Formula & Symmetry & Functional & Remark & Result \\
\hline
orthorhombic NbFrS$_3$ & Pnma & r2SCAN+rVV10 & - & volume 29.9 Å³ per atom \\
trigonal Zn$_2$Sr$_3$Li$_2$P$_4$ & P-3m1 & r2SCAN shifted to the HSE06 gap & - & refractive index at 589 nm (across c) 3.15; refractive index at 589 nm (along c) 3.21 \\
Sc11Os4 & Fm-3m & DFT (r2SCAN) & - & nearest neighbours (Sc–Os) 2.65 Å \\
orthorhombic ZnPdCa & Imma & optPBE-vdW & doubtful: it includes the strain energy of another functional's geometry & energy of formation -0.62 eV per atom \\
monoclinic PdNbMnSe$_4$ & Cm & DFT (r2SCAN) & - & energy of formation -0.71 eV per atom \\
tetragonal Ni$_2$NbTiSi$_4$ & P4mm & DFT (r2SCAN) & - & states at the Fermi level per eV per atom of its element (Ti 3d) 0.97; states at the Fermi level per eV per atom of its element (Nb 4d) 0.65; states at the Fermi level per eV per atom of its element (Ni 3d) 0.41; states at the Fermi level per eV per atom of its element (Si 3p) 0.16 \\
amorphous Si-Sc-O-N (cation ratio Si:Sc = 85:15, N/(N+O) = 0.27) & - & a learned potential & - & density 2.670 g/cm³; number density 76.268 atoms/nm³; mean coordination of the cations 4.199 \\
tetragonal Cu$_6$PtNb$_2$Ti & P4mm & PET-OMat-S (machine-learned potential) & - & shear modulus (Hill average) 46.84 GPa; Young's modulus (Hill average) 127.0 GPa; elastic constant C11 200.1 GPa; elastic constant C12 106.8 GPa; elastic constant C13 136.2 GPa; elastic constant C33 167.0 GPa \\